Computed values

Within r2SCAN, P2 Pd1 (C2/c, #15) is found to have a bulk modulus of 121 GPa. Within r2SCAN, Co1 Cr1 (P4/mmm, #123) is found to have a bulk modulus of 118 GPa.